Ir3RuO8 [Immm]
functional: MACE-MPA-0 (machine-learned potential)
unit cell volume (Z = 2): 265.3 Å³

Sc2Co4MgZn [Amm2]
functional: PET-OMat-S (machine-learned potential)
cell volume V: 221.8 Å³
number of formula units Z: 2

CoFe [Cmmm]
functional: DFT-PBE
volume of the unit cell: 45.56 Å³
number of atoms in the cell: 4

CuSbS2 [C2/c]
functional: r²SCAN+rVV10
conventional cell volume: 818.9 Å³
number of atoms in the cell: 32

Sr3Rh2O5Cl2 [I4/mmm]
functional: DFT-r2SCAN
unit cell volume (24 atoms): 384.7 Å³
volume per atom: 16.03 Å³

WP [P-6m2]
functional: DFT-PBE
volume of the unit cell: 29.34 Å³
number of formula units Z: 1

Na2BiInCl6 [R3]
functional: r²SCAN+rVV10
cell volume (hexagonal axes, 30 atoms): 842.7 Å³

BaMnPF [P4/nmm]
functional: r²SCAN+rVV10
cell volume V: 167.8 Å³
number of atoms in the cell: 8